crystal, space group, method, unit cell volume [Å³], number of formula units Z
K2Sn2S5, C2/c, HSE06, 967.7, 4